Formula & Symmetry & Theory & Quadrupole coupling size (Cu) [MHz] & Highest NQR line (Cu) [MHz] & Field gradient Vzz (Th) [×10²¹ V/m²] & Field gradient's asymmetry (Th) & Quadrupole coupling size (Th) [MHz] & Highest NQR line (Th) [MHz] \\
\hline
Ba2Cu2ThSe5 & C2/m & r²SCAN+rVV10 & 6.51 & 3.26 & -15.7 & 0.94 & 1178 & 315 \\